At the r2SCAN level, TiNbMn2 in #123 shows an interband ε_2 at 0.5 eV of 33, an interband ε_2 at 0.75 eV of 26, an interband ε_2 at 1 eV of 14, an interband ε_2 at 1.25 eV of 18, an interband ε_2 at 1.5 eV of 21 and an interband ε_2 at 2 eV of 30.

At the r2SCAN level, BaSrMg2In2 in #164 shows an interband ε_2 at 3 eV of 12 and an interband ε_2 at 5 eV of 3.0.

According to r2SCAN, YRhSi in P4/nmm has an interband ε_2 at 3 eV of 12 and an interband ε_2 at 5 eV of 6.8.

According to r2SCAN, ScRh3B4 in #176 has an interband ε_2 at 0.5 eV of 26, an interband ε_2 at 0.75 eV of 13, an interband ε_2 at 1 eV of 11, an interband ε_2 at 1.25 eV of 13, an interband ε_2 at 1.5 eV of 22 and an interband ε_2 at 2 eV of 28.

According to r2SCAN, Sr2Pd4InGe3 in P-4m2 has an interband ε_2 at 3 eV of 4.6 and an interband ε_2 at 5 eV of 6.1.

According to r2SCAN, V3Ir2Pt in #123 has an interband ε_2 at 3 eV of 26 and an interband ε_2 at 5 eV of 10.

According to r2SCAN, ThCr2Si2-type NdCo2P2 has an interband ε_2 at 0.5 eV of 27, an interband ε_2 at 0.75 eV of 31, an interband ε_2 at 1 eV of 26, an interband ε_2 at 1.25 eV of 22, an interband ε_2 at 1.5 eV of 19 and an interband ε_2 at 2 eV of 12.

According to r²SCAN+rVV10, CaZr4Se8 in #166 has an interband ε_2 at 0.5 eV of 4.1, an interband ε_2 at 0.75 eV of 0.62, an interband ε_2 at 1 eV of 0.16, an interband ε_2 at 1.25 eV of 0.07, an interband ε_2 at 1.5 eV of 0.10 and an interband ε_2 at 2 eV of 6.1.

At the r2SCAN level, CaCu2Ga in #166 shows an interband ε_2 at 0.5 eV of 33, an interband ε_2 at 0.75 eV of 10, an interband ε_2 at 1 eV of 10, an interband ε_2 at 1.25 eV of 15, an interband ε_2 at 1.5 eV of 14 and an interband ε_2 at 2 eV of 5.0.

At the r2SCAN level, Ta2RhPt6 in #12 shows an interband ε_2 at 3 eV of 27 and an interband ε_2 at 5 eV of 10.

At the r2SCAN level, Ca6Cu2Al in #71 shows an interband ε_2 at 0.5 eV of 101, an interband ε_2 at 0.75 eV of 50, an interband ε_2 at 1 eV of 30, an interband ε_2 at 1.25 eV of 20, an interband ε_2 at 1.5 eV of 16 and an interband ε_2 at 2 eV of 9.6.

According to r2SCAN, Sc5TiNi6 in Immm has an interband ε_2 at 0.5 eV of 34, an interband ε_2 at 0.75 eV of 21, an interband ε_2 at 1 eV of 20, an interband ε_2 at 1.25 eV of 12, an interband ε_2 at 1.5 eV of 9.6 and an interband ε_2 at 2 eV of 8.8.

According to r2SCAN, Mg4Al3 in #191 has an interband ε_2 at 0.5 eV of 150, an interband ε_2 at 0.75 eV of 74, an interband ε_2 at 1 eV of 60, an interband ε_2 at 1.25 eV of 37, an interband ε_2 at 1.5 eV of 24 and an interband ε_2 at 2 eV of 13.

At the r²SCAN+rVV10 level, KCuZrTe2Se in Cmcm shows an interband ε_2 at 3 eV of 4.5 and an interband ε_2 at 5 eV of 7.1.

According to r2SCAN, Ni5GaAl4 in P4/mmm has an interband ε_2 at 3 eV of 11 and an interband ε_2 at 5 eV of 8.3.

According to r2SCAN, Ca3RuC4 in #12 has an interband ε_2 at 0.5 eV of 0.11, an interband ε_2 at 0.75 eV of 5.9, an interband ε_2 at 1 eV of 18, an interband ε_2 at 1.25 eV of 13, an interband ε_2 at 1.5 eV of 15 and an interband ε_2 at 2 eV of 10.

According to r2SCAN, Fe2Ge in #164 has an interband ε_2 at 3 eV of 10 and an interband ε_2 at 5 eV of 8.4.

According to r2SCAN, Ni2Pt3Ga3 in P63/mcm has an interband ε_2 at 0.5 eV of 43, an interband ε_2 at 0.75 eV of 26, an interband ε_2 at 1 eV of 22, an interband ε_2 at 1.25 eV of 23, an interband ε_2 at 1.5 eV of 25 and an interband ε_2 at 2 eV of 20.

At the r2SCAN level, V4GeSiC2 in #187 shows an interband ε_2 at 3 eV of 14 and an interband ε_2 at 5 eV of 16.

At the r2SCAN level, TiRh5In4 in #123 shows an interband ε_2 at 3 eV of 14 and an interband ε_2 at 5 eV of 11.

According to r2SCAN, LaMgAg in #189 has an interband ε_2 at 3 eV of 7.1 and an interband ε_2 at 5 eV of 4.8.

According to r2SCAN, Zr5AuSb3 in #193 has an interband ε_2 at 3 eV of 12 and an interband ε_2 at 5 eV of 14.

At the r2SCAN level, Zr10MoBi5 in #97 shows an interband ε_2 at 3 eV of 13 and an interband ε_2 at 5 eV of 12.

According to r2SCAN, LaIr3B2 in #191 has an interband ε_2 at 0.5 eV of 27, an interband ε_2 at 0.75 eV of 32, an interband ε_2 at 1 eV of 19, an interband ε_2 at 1.25 eV of 17, an interband ε_2 at 1.5 eV of 19 and an interband ε_2 at 2 eV of 24.